Computed values

When rhombohedral RhAg6F8 (space group R-3m, No. 166) is calculated with r²SCAN, the Fermi-level density of states is 0.20 per eV per atom.

When Sr4In5Ge2 (space group P2/m) is calculated with r²SCAN, the Fermi-level density of states is 0.45 per eV per atom.